DFT results

## MgCd3HgTe5 in Cm
r²SCAN results
cell volume: 700.0 Å³
number of formula units Z: 2
volume per atom: 35.00 Å³